Q: What does DFT (LDA) give for Li2TlAsBr6 (R-3)?
A: The cell volume V (hexagonal axes, 30 atoms) is 838.8 Å³.

Task: estimate the DFT-PBEsol result for KPb2O6I (Fm-3m).
Answer: cell volume V 603.3 Å³ and number of atoms in the cell 40

Q: What does r²SCAN+rVV10 give for YSe2F (P21)?
A: The unit cell volume (Z = 20) is 1831 Å³.

Q: What does DFT (r2SCAN) give for orthorhombic HfMgSb₂O₈ (Immm)?
A: The unit-cell volume (Z = 2) is 280.1 Å³ and the volume per atom is 11.67 Å³.